TiSi₂ (Fm3̄m, #225) | DFT-PBEsol | total magnetic moment: 0.33 μB per formula unit